1. Eu₃Ag₂In₉ (No. 71): DFT (r2SCAN) enthalpy of formation -0.45 eV atom⁻¹
2. Ag5Zn4Al (P4/mmm): DFT (r2SCAN) orbital-resolved DOS at EF for Ag 4d (eV⁻¹ per Ag atom) 0.036, orbital-resolved DOS at EF for Zn 3d (eV⁻¹ per Zn atom) 0.004, orbital-resolved DOS at EF for Al 3p (eV⁻¹ per Al atom) 0.29